Computed values

formula  symmetry  method  result
Ga₇N₃Sb₂As₂  P1, triclinic  DFT (PBEsol)  volume of the conventional unit cell (Z = 1) 253.6 Å³; volume per atom 18.11 Å³
SnNb₃C₂  P6₃/mmc, hexagonal  r2SCAN meta-GGA  cell volume 170.8 Å³; number of formula units Z 2; volume per atom 14.23 Å³
Ti5RuFe4  P4/mmm  BEEF-vdW  conventional cell volume 132.7 Å³; number of formula units Z 1
Ni₃CuTi₁₂  I4/mmm, tetragonal  DFT (PBEsol)  unit cell volume 474.7 Å³; number of formula units Z 2